Computed values

Co2Pt6Ni (space group Fmmm) | PBEsol+DMFT | electronic heat capacity coefficient γ 137.52 mJ/(mol K²)
TiCuAl2 (space group P4/mmm), on the lattice of TiPtAl2 | PBEsol+DMFT | electronic heat capacity coefficient γ 7.172 mJ/(mol K²)
Y2TaNbSi2 (space group P-4m2) | PBEsol+DMFT | electronic heat capacity coefficient γ 22.272 mJ/(mol K²)
HfNb2TaC4 (space group Pmm2) | PBEsol+DMFT | electronic heat capacity coefficient γ 7.120 mJ/(mol K²)